Compound; Symmetry; Functional; Electrons per atom (filled shells, Ni 3d); Band centre from the Fermi level (filled shells, Ni 3d) [eV]
La4CoNi; P21/m; r2SCAN; 8.8; -2.21